BaSr3Ni (I4mm, #107) | r2SCAN+rVV10 | absorptive part of the interband relative permittivity at 0.5 eV 49 | absorptive part of the interband relative permittivity at 0.75 eV 45 | absorptive part of the interband relative permittivity at 1 eV 30 | absorptive part of the interband relative permittivity at 1.25 eV 21 | absorptive part of the interband relative permittivity at 1.5 eV 16 | absorptive part of the interband relative permittivity at 2 eV 11
BaCaAu2 (P6_3/mmc, #194) | DFT-r2SCAN | absorptive part of the interband relative permittivity at 0.5 eV 43 | absorptive part of the interband relative permittivity at 0.75 eV 32 | absorptive part of the interband relative permittivity at 1 eV 27 | absorptive part of the interband relative permittivity at 1.25 eV 18 | absorptive part of the interband relative permittivity at 1.5 eV 21 | absorptive part of the interband relative permittivity at 2 eV 7.4